According to r2SCAN+D3(BJ)-ATM, InSiO₃ (space group P3̄1m) has a volume of the unit cell (Z = 2) of 134.2 Å³.

At the LDA level, Rb₃NaAg₂Bi₂ (space group Pm) shows a cell volume V of 267.1 Å³, a number of atoms in the cell of 8 and a volume per atom of 33.38 Å³.

According to PBE, CrB-type CaSi has a cell volume (Z = 4) of 190.0 Å³.

At the r2SCAN+rVV10 level, Ca3AuN (space group Pm-3m) shows a volume of the conventional unit cell of 109.5 Å³, a number of formula units Z of 1 and a volume per atom of 21.91 Å³.